Computed values

crystal & space group & functional & total spin moment [μB/formula unit] \\
\hline
SnGeTe$_{2}$ & R3m & rev-vdW-DF2 & 0.00 \\
GeSi & I$\bar{4}$m2 & r²SCAN & 0.00 \\